Compound & Space group & Case & Theory & Result & experiment \\
\hline
AgRhCo4Al6 & I4/mmm & - & r2SCAN+rVV10 & density of states within about 0.4 eV of the Fermi energy 0.380 states/eV per atom & - \\
MgNi2RhC & P4/mmm & - & r2SCAN & d ln M/d ln V 7.66; bulk modulus of elasticity 194 GPa & - \\
Ir3Al4 & R-3m & point defect V_{Al}⁰ (11-fold site), 28-atom host supercell & AM05 & density of states within about 0.4 eV of the Fermi energy 0.410 states/eV per atom & - \\
SiGe & P21 & - & PBEsol & theoretical Eg 0.74 eV & Si0.5Ge0.5 (alloy, amorphous): optical gap 1.43 eV (film, hydrogenated a-Si,Ge:H, about 50 at.% Ge, magnetron sputtered, Tauc plot) \\
Ba2Co2PaO6 & R-3m & - & HSE06 & max abs(m) in Co atomic spheres 2.17 μB & - \\
InB3As2Sb2 & R3m & - & PET-MAD-S 1.6 (machine-learned potential) & C44 41.23 GPa; νH 0.250; empirical-model Hv 7.964 GPa; longitudinal wave speed cL in a polycrystal 5.195 km s⁻¹; polycrystalline shear wave velocity 3.001 km s⁻¹; elastic-constant Debye temperature TD 370.7 K & - \\
Ca2ScRh4Sb3 & P-4m2 & - & r2SCAN & bulk elastic modulus 110 GPa & - \\
C14H8Mn2N12W & P-1 & - & r2SCAN+rVV10 & Bader volume averaged over Mn sites 12.3 Å^3; Bader volume averaged over W sites 10.7 Å^3; Bader volume averaged over C sites 9.9 Å^3; Bader volume averaged over N sites 18.8 Å^3; Bader volume averaged over H sites 5.5 Å^3 & - \\